As measured, Ir (Fm-3m) has a resistivity of 4.71 μΩ cm (wrought metal). As measured, Ir (fcc, Fm-3m) has a resistivity of 5.1 μΩ cm (293 K). With PBEsol + SOC, we obtain for Ir (P63/mmc) a resistivity at 300 K (a) of 8.8 μΩ cm and a resistivity at 300 K (c) of 11 μΩ cm.

Calculations on cubic lithium cobalt chloride Li6CoCl8 (Fm-3m) with r²SCAN+U yield a bulk modulus of 31 GPa.

As measured, SrI2·H2O (Pnma) has a formation enthalpy of -212.2 kcal/mol for SrI2(H2O)1 (single crystal, 298 K). With r²SCAN+rVV10, we obtain for SrI2·H2O (Pnma) a formation energy of -1.56 eV/atom.

Calculations on BaCaCo2Fe2O7 (P1) with r²SCAN+U shifted to the HSE06 gap yield a refractive index at long wavelengths of 2.00, an electronic permittivity of 4.00, a refractive index at 589 nm of 2.08, a birefringence at long wavelengths of 0.028, a birefringence at 589 nm of 0.040 and an onset of direct absorption at 1 per μm of 2.97 eV.

Calculations on C on N's site next to Mg on Si's site in β-Si3N4 (P63/m) with HSE (remark: C_N–Mg_Si can rearrange into a lower defect) yield a binding energy (positive if they attract) (C_N(+1) + Mg_Si(0) + h⁺ → C_N–Mg_Si(+2)) of 1.43 eV, a binding energy (positive if they attract) (C_N(+1) + Mg_Si(0) → C_N–Mg_Si(+1)) of 1.13 eV, a binding energy (positive if they attract) (C_N(+1) + Mg_Si(-1) → C_N–Mg_Si(0)) of 1.06 eV, a binding energy (positive if they attract) (C_N(0) + Mg_Si(-1) → C_N–Mg_Si(-1)) of 0.59 eV, a binding energy (positive if they attract) (C_N(0) + Mg_Si(-2) → C_N–Mg_Si(-2)) of -0.72 eV and a binding energy (positive if they attract) (C_N(-1) + Mg_Si(-2) → C_N–Mg_Si(-3)) of -2.06 eV.

With r²SCAN with HSE06 band edges, we obtain for hexagonal trisodium arsenide (P63/mmc) a n type limit below conduction band of -0.93 eV.

With r²SCAN, we obtain for tetragonal Ta5CrMn4 intermetallic (P4/mmm) a site moments (Cr) of 1.00 μB.

With GGA-PBEsol, we obtain for hexagonal hafnium titanium cobalt antimonide Hf3Ti3CoSb2 (P-62m) a formation energy of -0.47 eV/atom.

Calculations on FeRh2Cu (P4/mmm) with r²SCAN yield a magnetic moment of 0.00 μB/atom.

Calculations on the complex formed by scandium substituting for aluminum and the hydrogen interstitial in w-aluminium nitride with HSE yield a net spin moment (charge +1) of 0 μB and a net spin moment (charge -1) of 0 μB.

With r²SCAN, we obtain for tetragonal MnPd7Sb2Te2 (I4/mmm) a states at Fermi level with spin-orbit coupling of 0.40 per eV per atom.

With HSE, we obtain for K3Al4(PO4)2F9 (P21/m) a calculated band gap of 7.55 eV.

Calculations on cubic Hf(TeO3)2 (Pa-3) with r²SCAN+rVV10 yield a bulk modulus of 34 GPa.

With r²SCAN+rVV10 shifted to the HSE06 gap, we obtain for orthorhombic cesium lanthanum zinc telluride CsLaZnTe3 (Cmcm) a calculated onset above band gap of 0.23 eV, an onset of direct absorption at 10 per μm of 2.92 eV, a direct absorption at 589 nm of 0.00 per μm and an efficiency of an ideal solar cell 0.5 μm thick by direct absorption of 11.5 %.

With r²SCAN, we obtain for PdGe14Si17 (Pm) a calculated band gap of 0.00 eV.

Calculations on monoclinic tantalum gallium boride Ta2GaB (Cm) with optB88-vdW yield a density of states within about 0.4 eV of the Fermi level of 0.328 states/eV per atom.

Calculations on orthorhombic ordered Sn0.125Si0.875C (Pmm2) with HSE yield a formation energy of -0.11 eV/atom.

Calculations on chalcopyrite cadmium germanium diphosphide (I-42d) (+1% biaxial strain parallel to (001)) with r²SCAN yield a lowest optical phonon at the zone centre (negative if imaginary) of 65.13 cm⁻¹.

Calculations on orthorhombic ordered CrTeBr0.5Cl0.5 (Pmm2) with r²SCAN+rVV10 yield a formation energy of -0.81 eV/atom.

Calculations on the (10-17) surface of SrHf(BO3)2 (R-3) with r²SCAN (remark: perhaps lowered by a distortion) yield a surface energy of 0.83 J/m2.

Calculations on monoclinic bismuth osmium tungsten oxide BiOsWO7 (P21) with HSE yield a volume of 14.1 Å³/atom.

Calculations on the (10-1) facet of triclinic bismuth magnesium oxide Bi4MgO8 (P-1) (Bi termination above O) with r²SCAN yield a calculated gap at face of 1.09 eV.

Calculations on Sc2Ru2Si2C (C2/m) with r²SCAN yield a nearest neighbours (Ru–C) of 1.85 Å, a nearest neighbours (Ru–Si) of 2.33 Å and a nearest neighbours (Sc–C) of 2.52 Å.

With DFT-LDA, we obtain for Co substituting for Ni in MnPd6Ni (P4/mmm) (1 in 4) a density of states within about 0.4 eV of the Fermi level of 1.375 states/eV per atom, a spin polarisation near the Fermi level of -17.92 %, a net spin moment of the cell of 24.95 μB and a largest spin moment on one atom of 3.819 μB.

Calculations on fluorine substituting for selenium in monoclinic SbAs3Se6 (P21/m) (at (0.98, 0.25, 0.63), Wyckoff 2e, for the growth condition that minimizes the defect's E_f) with r²SCAN+rVV10 with HSE06 band edges yield a formation energy with Fermi level at valence band top (charge +1) of 0.21 eV, a formation energy with Fermi level at valence band top (charge 0) of 1.11 eV and a formation energy with Fermi level at valence band top (charge -1) of 1.56 eV.

With r²SCAN+rVV10, we obtain for KNaPuCl6 (P-31c) a hole mass (in the ab plane) of 8.1 m_e and a hole mass (along c) of 18 m_e.

With r²SCAN with HSE06 band edges, we obtain for a vacant silicon site in trigonal Ca3Al3NbSi2O14 (P321) (growth conditions giving the lowest defect formation energy) (remark: further charges may be stable) a formation energy with Fermi level in mid gap of 5.04 eV.

With r²SCAN+rVV10, we obtain for monoclinic silver palladium telluride Ag5PdTe6 (C2/m) a daylight through a 10 nm film of 54 %, a width of hyperbolic range of 0.00 eV and a mean interband ε2 from 800 to 2500 nm of 47.

Calculations on orthorhombic iron silicide Fe5Si (Cmmm) with r²SCAN yield an interband ε2 (3 eV) of 15 and an interband ε2 (5 eV) of 6.9.

With r²SCAN, we obtain for LaEuCoH6 (F-43m) a states at the Fermi level per eV per atom of its element (La 5d) of 0.032, a states at the Fermi level per eV per atom of its element (La 4f) of 0.006, a states at the Fermi level per eV per atom of its element (Eu 5d) of 0.027, a states at the Fermi level per eV per atom of its element (Eu 4f) of 0.048, a states at the Fermi level per eV per atom of its element (Co 3d) of 0.012 and a states at the Fermi level per eV per atom of its element (H 1s) of 0.002.

With r²SCAN+rVV10 with HSE06 band edges, we obtain for interstitial arsenic in monoclinic indium aluminum arsenide InAl2As3 (Cc) (growth conditions giving the lowest defect formation energy) (remark: further charges may be stable) a formation energy with Fermi level in mid gap of 3.28 eV.

Calculations on tetragonal iron cobalt silicide Fe6CoSi (P4/mmm) with r²SCAN+rVV10 yield a bulk modulus of 187 GPa.